Simulation summary

Within DFT (r2SCAN), Ca2Au5Zn5 in Pmmm is found to have a bulk modulus B0 of 93 GPa. Within r2SCAN+rVV10, C12H12O2 in P2_1/c is found to have a bulk modulus B0 of 13 GPa. Within DFT-PBEsol, MgCd3S2Se2 in R3m is found to have a bulk modulus B0 of 55 GPa. LaAgIn3 in I4mm was studied in BEEF-vdW, where its bulk modulus B0 equals 50 GPa. K2PdAs2 in Cmcm was studied in r2SCAN+rVV10, where its bulk modulus B0 equals 26 GPa. Within DFT (r2SCAN), Mn3FeIr2 in Amm2 is found to have a bulk modulus B0 of 169 GPa. Within DFT (r2SCAN), RhVO4 in Pnc2 is found to have a bulk modulus B0 of 218 GPa. Within DFT (r2SCAN), Be2TiO4 in C2/c is found to have a bulk modulus B0 of 211 GPa.